| compound | space group | functional | remark | result |
|---|---|---|---|---|
| Tb2Ti3Si4 | P41212 | r2SCAN | - | elastic constant (C11) 210 GPa; elastic constant (C12) 78.2 GPa; elastic constant (C13) 59.4 GPa; elastic constant (C33) 246 GPa; elastic constant (C44) 80.7 GPa; elastic constant (C66) 104 GPa |
| Ba6PtAs2 | C2/m | r2SCAN+rVV10 | metallic, and in good metals electrons carry most of the heat | bulk over shear modulus 2.44; longitudinal sound speed 2.22 km/s; transverse sound speed 1.15 km/s; mean sound speed 1.28 km/s; Debye temperature 104 K; minimum lattice thermal conductivity 0.19 W/(m K) |
| Ti5VFe4 | P4/mmm | r2SCAN | - | elastic constant (C11) 349 GPa; elastic constant (C12) 76.2 GPa; elastic constant (C13) 100 GPa; elastic constant (C33) 341 GPa; elastic constant (C44) 85.5 GPa; elastic constant (C66) 78.6 GPa |
| Ba2AgScO4 | P4/mmm | r2SCAN's bands fitted to HSE06's (with spin-orbit coupling) | - | band gap of the bands used, in HSE06 with spin-orbit coupling 3.16 eV |
| Fe3Pt4Ga | Pmmm | r2SCAN | - | shear modulus 73.4 GPa; Young's modulus 197 GPa; Poisson ratio 0.34; density 14.9 g/cm³; hydrostatic bulk modulus 209 GPa; universal anisotropy index 0.44 |
| CrB-type vanadium monoboride | - | r2SCAN | - | plasma frequency 4.13 eV; rms Fermi velocity 4.52 ×10⁵ m/s; resistivity times mean free path 13.5 ×10⁻¹⁶ Ω m²; lowest plasma frequency 3.51 eV; highest plasma frequency 4.44 eV; resistivity times mean free path along best axis 11.9 ×10⁻¹⁶ Ω m² |
| Rh6PdCu | C2/m | MACE-MPA-0 (machine-learned potential) | - | shear modulus (Hill average) 104.6 GPa; Young's modulus (Hill average) 272.4 GPa; Poisson's ratio (Hill average) 0.302; longitudinal speed of sound in a polycrystal 5.625 km/s; transverse speed of sound in a polycrystal 2.994 km/s; elastic Debye temperature 413.1 K |
| CaMgSi (calcium magnesium silicide) | F-43m | r2SCAN | - | energy above hull 91 meV/atom; cohesive energy 3.23 eV/atom; density 2.01 g/cm³ |